DFT results

TaWSe₄ (tantalum tungsten selenide) [Pm, No. 6]; r2SCAN+rVV10; conduction-band mass along the layers 1.6 m0; m*_DOS (electrons) 1.0 m0; electron effective density of states (Nc) at 300 K 2.5e+19 cm⁻³; gap to the next-higher conduction band in the same spin channel 1.93 eV; hole effective mass 1.1 m0; in-plane effective mass of holes 0.76 m0
LaO(NO3) [Pcca]; r2SCAN+rVV10; conduction-band mass along the layers 7.5 m0; m*_DOS (electrons) 13 m0; electron effective density of states (Nc) at 300 K 1.2e+21 cm⁻³; energy difference between the first and second conduction bands 0.00 eV; hole effective mass 3.3 m0; in-plane effective mass of holes 3.9 m0
S₃SbSc [P2₁/m, No. 11]; r2SCAN+rVV10; conduction-band mass along the layers 0.59 m0; m*_DOS (electrons) 1.1 m0; electron effective density of states (Nc) at 300 K 2.9e+19 cm⁻³; energy difference between the first and second conduction bands 0.30 eV; hole effective mass 0.61 m0; in-plane effective mass of holes 0.55 m0
aluminum thiophosphate [C2/m, No. 12]; r2SCAN+rVV10; conduction-band mass along the layers 0.48 m0; m*_DOS (electrons) 1.3 m0; electron effective density of states (Nc) at 300 K 3.6e+19 cm⁻³; energy difference between the first and second conduction bands 0.13 eV; hole effective mass 1.3 m0; in-plane effective mass of holes 1.0 m0
C₁₆H₆O₈Pb₂ [C2/m, No. 12]; r2SCAN+rVV10; conduction-band mass along the layers 0.65 m0; m*_DOS (electrons) 2.2 m0; electron effective density of states (Nc) at 300 K 8e+19 cm⁻³; energy difference between the first and second conduction bands 0.28 eV; hole effective mass 1.4 m0; in-plane effective mass of holes 0.96 m0
alpha-SnS [Pnma]; r2SCAN+rVV10; conduction-band mass along the layers 0.20 m0; m*_DOS (electrons) 0.46 m0; electron effective density of states (Nc) at 300 K 7.7e+18 cm⁻³; energy difference between the first and second conduction bands 0.72 eV; hole effective mass 0.48 m0; in-plane effective mass of holes 0.33 m0 [experiment: hole mass 0.95 m_e (orthorhombic, density-of-states)]
erbium chloride [C2/m, No. 12]; r2SCAN+rVV10; conduction-band mass along the layers 1.2 m0; m*_DOS (electrons) 1.7 m0; electron effective density of states (Nc) at 300 K 5.4e+19 cm⁻³; energy difference between the first and second conduction bands 0.16 eV; hole effective mass 2.0 m0; in-plane effective mass of holes 5.2 m0
NH4CoPO4·H2O [Pmn21]; r2SCAN+U+rVV10; conduction-band mass along the layers 22 m0; m*_DOS (electrons) 24 m0; electron effective density of states (Nc) at 300 K 2.9e+21 cm⁻³; gap to the next-higher conduction band in the same spin channel 0.76 eV; hole effective mass 3.1 m0; in-plane effective mass of holes 2.0 m0
Zn(NO₃)₂·2H₂O [P2₁/c, No. 14]; r2SCAN+rVV10; conduction-band mass along the layers 10 m0; m*_DOS (electrons) 9.6 m0; electron effective density of states (Nc) at 300 K 7.5e+20 cm⁻³; energy difference between the first and second conduction bands 0.00 eV; hole effective mass 3.5 m0; in-plane effective mass of holes 3.0 m0
CuClF4 [P2/c]; r2SCAN+rVV10; conduction-band mass along the layers 32 m0; m*_DOS (electrons) 19 m0; electron effective density of states (Nc) at 300 K 2.1e+21 cm⁻³; gap to the next-higher conduction band in the same spin channel 0.00 eV; hole effective mass 20 m0; in-plane effective mass of holes 15 m0
AgBrH [Fmmm, No. 69]; r2SCAN+rVV10; conduction-band mass along the layers 0.91 m0; m*_DOS (electrons) 0.95 m0; electron effective density of states (Nc) at 300 K 2.3e+19 cm⁻³; energy difference between the first and second conduction bands 2.72 eV; hole effective mass 3.0 m0; in-plane effective mass of holes 2.7 m0
Cl₂F₂NiTl₂ [C2/m, No. 12]; r2SCAN+U+rVV10; conduction-band mass along the layers 3.5 m0; m*_DOS (electrons) 9.7 m0; electron effective density of states (Nc) at 300 K 7.6e+20 cm⁻³; gap to the next-higher conduction band in the same spin channel 0.25 eV; hole effective mass 1.6 m0; in-plane effective mass of holes 1.4 m0
O₄PSrTl [P2₁/m, No. 11]; r2SCAN+rVV10; conduction-band mass along the layers 0.82 m0; m*_DOS (electrons) 1.7 m0; electron effective density of states (Nc) at 300 K 5.5e+19 cm⁻³; energy difference between the first and second conduction bands 0.00 eV; hole effective mass 7.7 m0; in-plane effective mass of holes 6.4 m0
PaS3 [P21/m]; r2SCAN+rVV10; conduction-band mass along the layers 3.8 m0; m*_DOS (electrons) 11 m0; electron effective density of states (Nc) at 300 K 8.6e+20 cm⁻³; energy difference between the first and second conduction bands 0.00 eV; hole effective mass 1.9 m0; in-plane effective mass of holes 1.8 m0
IScSe [Pmmn, No. 59]; r2SCAN+rVV10; conduction-band mass along the layers 1.3 m0; m*_DOS (electrons) 3.2 m0; electron effective density of states (Nc) at 300 K 1.5e+20 cm⁻³; energy difference between the first and second conduction bands 0.00 eV; hole effective mass 0.47 m0; in-plane effective mass of holes 0.35 m0
NiMn5Br12 [C2/m]; r2SCAN+U+rVV10; conduction-band mass along the layers 25 m0; m*_DOS (electrons) 15 m0; electron effective density of states (Nc) at 300 K 1.4e+21 cm⁻³; gap to the next-higher conduction band in the same spin channel 0.00 eV; energy distance to the bottom of the conduction band of opposite spin 1.12 eV; hole effective mass 2.3 m0
Br₆HoSb [C2, No. 5]; r2SCAN+rVV10; conduction-band mass along the layers 2.4 m0; m*_DOS (electrons) 3.6 m0; electron effective density of states (Nc) at 300 K 1.7e+20 cm⁻³; energy difference between the first and second conduction bands 0.05 eV; hole effective mass 2.0 m0; in-plane effective mass of holes 2.0 m0
C6H8AgBrN2 [P21/c]; r2SCAN+rVV10; conduction-band mass along the layers 4.1 m0; m*_DOS (electrons) 3.8 m0; electron effective density of states (Nc) at 300 K 1.8e+20 cm⁻³; energy difference between the first and second conduction bands 0.00 eV; hole effective mass 7.6 m0; in-plane effective mass of holes 5.9 m0